Simulation summary

When Mg4Ba5Si4 (I4/m) is calculated with r2SCAN (remark: elastically unstable), the mass per unit volume is 3.79 g/cc.
We ran r2SCAN on Ni2NbHf (P4/nmm) and found that its mass per unit volume is 10.81 g/cc, its cohesive energy of the solid is 5.80 eV per atom and its DOS at EF is 0.742 per eV per atom.
When Bi2Ti4SbAs5 (Pm) is calculated with r2SCAN, the mass per unit volume is 7.903 g/cc, the mean nearest-neighbour (NN) spacing is 2.691 Å, the lattice parameter a is 6.345 Å, the lattice parameter b is 5.762 Å, the c-axis lattice parameter is 6.356 Å and the cell angle beta (conventional cell) is 91.33 deg.
We ran r2SCAN+rVV10 on Pb3CaTe4 (R-3m) and found that its mass per unit volume is 7.20 g/cc, its ΔE vs. competing phases is 15 meV atom⁻¹ and its cohesive energy of the solid is 3.53 eV per atom.
We ran r2SCAN+rVV10 on Ir3La (R-3m) and found that its mass per unit volume is 16.20 g/cc, its ΔE vs. competing phases is 19 meV atom⁻¹, its cohesive energy of the solid is 7.31 eV per atom and its DOS at EF is 0.81 per eV per atom.
We ran r2SCAN on Gd4SiI5 (C2/m) and found that its mass per unit volume is 6.14 g/cc, its ΔE vs. competing phases is 0 meV atom⁻¹, its cohesive energy of the solid is 4.07 eV per atom and its DOS at EF is 0.29 per eV per atom.
When Ti3Zr4 (P-6) is calculated with r2SCAN, the mass per unit volume is 5.78 g/cc, the ΔE vs. competing phases is 45 meV atom⁻¹, the cohesive energy of the solid is 5.21 eV per atom and the DOS at EF is 0.85 per eV per atom.
We ran PBEsol on Al2Ga3N4Sb (Cm) and found that its mass per unit volume is 5.522 g/cc, its mean nearest-neighbour (NN) spacing is 2.010 Å, its lattice parameter a is 11.12 Å, its lattice parameter b is 3.227 Å, its c-axis lattice parameter is 8.463 Å and its cell angle beta (conventional cell) is 119.2 deg.
We ran r2SCAN on Cd2Sn2STe3 (P4/mmm) and found that its mass per unit volume is 6.441 g/cc, its mean nearest-neighbour (NN) spacing is 2.952 Å, its lattice parameter a is 4.281 Å, its c-axis lattice parameter is 12.34 Å and its average nearest-neighbor distance at the 6-coordinate Cd site is 3.053 Å.
When InAl2Rh3 (P4/mmm) is calculated with r2SCAN, the mass per unit volume is 9.234 g/cc, the mean nearest-neighbour (NN) spacing is 2.606 Å, the lattice parameter a is 2.980 Å, the c-axis lattice parameter is 9.671 Å and the average nearest-neighbor distance at the 14-coordinate Al site is 2.777 Å.
We ran PBEsol on MgNaBN2 (I-4m2) and found that its mass per unit volume is 1.933 g/cc, its mean nearest-neighbour (NN) spacing is 1.696 Å, its lattice parameter a is 4.091 Å, its c-axis lattice parameter is 8.841 Å and its average nearest-neighbor distance at the 4-coordinate Na site is 2.221 Å.
We ran r2SCAN+rVV10 on amorphous Ti0.64Ta0.31Si0.05Ox (remark: a learned potential made the glass) and found that its mass density ρm is 5.189 g/cc, its Young's modulus E is 104 GPa, its avg. CN of cations is 5.55, its bond length averaged over all bonds is 1.935 Å and its formation energy E_f is -3.18 eV per atom.
When MnMo3 (P4/mmm) is calculated with r2SCAN, the mass per unit volume is 9.49 g/cc, the ΔE vs. competing phases is 117 meV atom⁻¹, the cohesive energy of the solid is 4.91 eV per atom and the DOS at EF is 0.80 per eV per atom.
When SnAuCo (I4/mmm) is calculated with r2SCAN, the mass per unit volume is 12.15 g/cc, the mean nearest-neighbour (NN) spacing is 2.657 Å, the lattice parameter a is 4.055 Å, the c-axis lattice parameter is 12.45 Å and the average nearest-neighbor distance at the 12-coordinate Co site is 2.730 Å.
We ran r2SCAN+rVV10 on amorphous Zn0.42Sn0.27W0.18Si0.13Ox (remark: a learned potential made the glass) and found that its mass density ρm is 5.700 g/cc, its Young's modulus E is 80.2 GPa, its avg. CN of cations is 4.82, its bond length averaged over all bonds is 1.944 Å and its formation energy E_f is -1.99 eV per atom.
We ran r2SCAN on Fe2Co2Al7 (C2/m) and found that its mass per unit volume is 4.77 g/cc, its ΔE vs. competing phases is 53 meV atom⁻¹, its cohesive energy of the solid is 4.29 eV per atom and its DOS at EF is 0.20 per eV per atom.